Within r²SCAN+U, CaMoF5 [C2/c, monoclinic] is found to have a V_zz(Ca) of -3.20 ×10²¹ V/m², a quadrupole asymmetry parameter for calcium of 0.21, a magnitude of the Ca quadrupole coupling constant of 3.16 MHz, a frequency of the uppermost Ca NQR line of 0.674 MHz, a V_zz(Mo) of 8.65 ×10²¹ V/m² and a quadrupole asymmetry parameter for molybdenum of 0.93.
Within r²SCAN+U, Cr2SiO4 (chromium(II) orthosilicate) [Fddd, orthorhombic] (temp. 300 K) is found to have an a-axis κ_ph within one 100 nm crystallite of 9.2 W/m-K, an intragranular κ_lat along the b axis (grain size 100 nm) of 3.9 W/m-K and a c-axis κ_ph within one 100 nm crystallite of 13 W/m-K.
Within r²SCAN+rVV10, EuAl2Cl8 [P2/c, monoclinic] is found to have a bandgap pressure coefficient α_P of -71.8 meV/GPa, a calculated change in band gap per unit volumetric strain of 0.98 eV, a calculated volume deformation potential of the minimum direct band gap of 0.96 eV, a slope of ln(magnetic moment) vs. ln(volume) of 0.00 and a bulk modulus of elasticity of 13.6 GPa.
Within r²SCAN+rVV10, Ge3S2Cl2 [C2/m] is found to have an energy above the convex hull of 75 meV/atom, an E_coh of 3.50 eV per atom and a volumetric mass density of 3.68 g/cm3.
Within r²SCAN+SOC, C30H34N8O8 [P-1, triclinic] is found to have a SOC-corrected r2SCAN band gap of 2.75 eV.
Within DFT (LDA), an ultrathin sheet of In6TeS2Se3 [Cm, monoclinic] (1 ML) (remark: doubtful) is found to have a surface electron affinity of 4.41 eV.
FeAl2B2 [P4/mbm, tetragonal] was studied in DFT-r2SCAN (remark: the magnetic order is undecided), where its magnetic moment per atom equals 0.00 Bohr magnetons per atom.
PdAu2Zn6 [C2/m, monoclinic] was studied in DFT-r2SCAN, where its bulk elastic modulus equals 128 GPa.
Within DFT-r2SCAN, MgPd5Te [P4/mmm, tetragonal] is found to have a colour parameter L* of 83, a color coordinate a* of 0.00, a CIE 1976 b* coordinate of 3 and a CIELAB chroma of 3.
BaGd2NiO5 [Immm, orthorhombic] was studied in r²SCAN+U, where its heat of formation equals -3.06 eV per atom.
Within r²SCAN shifted to the HSE06 gap, LaZnSbO [P4/nmm, tetragonal] is found to have a calculated onset energy in excess of the band gap E_g of 1.45 eV, an energy at which direct absorption first reaches 10 per micrometre of 2.70 eV, a direct absorption coefficient at 589 nm of 2.1 per μm and an ideal PCE at 0.5 μm absorber thickness (direct transitions only) of 3.7 %.
Within DFT-HSE06, ordered Zr0.5Hf0.5NbN2 [P3m1, trigonal] is found to have a DOS within ~0.2 eV of E_F of 0.152 states/eV per atom.
KMgNiAtO6 [P312, trigonal] was studied in r²SCAN+U, where its magnetic moment per atom equals 0.00 Bohr magnetons per atom.
Ba3LaB24 [P4/mmm, tetragonal] was studied in DFT-r2SCAN, where its Re(ε) at 633 nm equals 8.8 and its imaginary permittivity ε″ at 633 nm equals 1.2.
Within DFT-HSE06, Y3Mg2VS8 [R-3m, rhombohedral] is found to have a calculated band gap E_g of 2.18 eV.
ordered CuIn0.5Al0.5Te0.5Se1.5 [P1, triclinic] was studied in DFT-r2SCAN, where its volumetric mass density equals 5.382 g/cm3, its ⟨d_NN⟩ equals 2.462 Å, its unit-cell parameter a equals 5.804 Å, its unit-cell parameter b equals 5.815 Å, its lattice constant c equals 7.075 Å and its mean distance between the tellurium site and the 4 closest atoms equals 2.628 Å.
Within r²SCAN+SOC, free carriers (electrons) in Ca5SnS6 [C2/m, monoclinic] is found to have a thermopower S with 1e+18 carriers/cm³ at 300 K of -510 μV/K, a thermopower S with 1e+19 carriers/cm³ at 300 K of -314 μV/K, a thermopower S with 1e+20 carriers/cm³ at 300 K of -136 μV/K and a thermopower S with 1e+21 carriers/cm³ at 300 K of -31 μV/K.
Sc2GaP [Cmcm, orthorhombic] (-1% biaxial strain parallel to (001)) was studied in MACE-MPA-0 (machine-learned potential), where its elastic strain energy equals 1.897 meV/atom and its average in-plane normal stress (+ tensile, − compressive) equals -1.555 GPa.
Within r²SCAN+SOC, holes in Rh3InSnSe2 [R-3m, rhombohedral] (remark: The undoped crystal's own electrons and holes change the coefficient by 10 μV/K or more up to 10²⁰ per cm³ at 300 K, up to 10²¹ at 600 K and up to 10²¹ at 900 K, and the second set's often at heavier doping and lower temperature too. Those values, of which some even have their sign reversed, hang on the overlap, and on giving electrons and holes the same relaxation time. r2SCAN can close a real gap. HSE06 gives these bands no gap) is found to have a thermopower S with 1e+18 carriers/cm³ at 900 K of -8 μV/K, a thermopower S with 1e+19 carriers/cm³ at 900 K of -8 μV/K, a thermopower S with 1e+20 carriers/cm³ at 900 K of -4 μV/K and a thermopower S with 1e+21 carriers/cm³ at 900 K of 32 μV/K.
Within r²SCAN+rVV10, P6/mmm MgB2(10-11) on R-3m Sb(0001) is found to have an interfacial work of separation of 0.90 J/m2, a minimum distance across the interface d_min of 2.31 Å and a contact potential difference (CPD) of -0.70 eV.
alpha-strontium cyanamide was studied in DFT-HSE06, where its calculated direct gap E_g^dir equals 5.48 eV.
kagome Fe3Sn2 [R-3m, rhombohedral] (temp. 600 K) was studied in DFT-r2SCAN (remark: metallic, and in good metals electrons carry most of the heat; by PBEsol, their part is 14 W/(m K) at 300 K; the lattice part leaves out scattering by electrons, so may be too high), where its lattice thermal conductivity κ_L in the a direction equals 1.1 W/m-K, its lattice thermal conductivity κ_l in the b direction equals 1.1 W/m-K and its phonon thermal conductivity parallel to c equals 0.70 W/m-K.
RbAuO2 [Cmcm, orthorhombic] (temp. 600 K) was studied in DFT-r2SCAN, where its 100 × F_cubic/F_harmonic at classical thermal displacements equals 22, its percent 4-phonon contribution to τ⁻¹ of heat-carrying phonons equals 24 and its coherences' conductivity κ_C as a percentage of total lattice thermal conductivity equals 10.
Within DFT-r2SCAN, La21Fe8C12Sb7 [Fm-3m, cubic] is found to have a DOS(E_F) of 0.44 per eV per atom.